DFT results

According to r2SCAN+rVV10 with HSE06 band edges, a β′-TaRu(111)/trigonal Rb2PtC2(10-10) stack (remark: this method failed a lab check: a barrier's change between two metals on one substrate) has an electron injection barrier of -0.07 eV and a hole injection barrier of 1.56 eV.
According to r2SCAN+rVV10, C16H12N2O2 (P-1) has a r.m.s. amplitude of vibration of oxygen parallel to the a axis at 298 K of 0.166 Å, a r.m.s. amplitude of vibration of oxygen parallel to the b axis at 298 K of 0.174 Å, a r.m.s. amplitude of thermal vibration of O along the c-axis at T = 298 K of 0.174 Å, a r.m.s. amplitude of vibration of nitrogen parallel to the a axis at 298 K of 0.154 Å, a r.m.s. amplitude of vibration of nitrogen parallel to the b axis at 298 K of 0.145 Å and a r.m.s. amplitude of thermal vibration of N along the c-axis at T = 298 K of 0.140 Å.
At the DFT (r2SCAN) level, Sr3Pd2Cu4 (C2/m) shows a density of states at the Fermi level of 0.37 per eV per atom.
At the DFT (r2SCAN) level, uranium oxyselenide (P4/nmm) shows a calculated Eg (insulating spin channel) of 1.00 eV.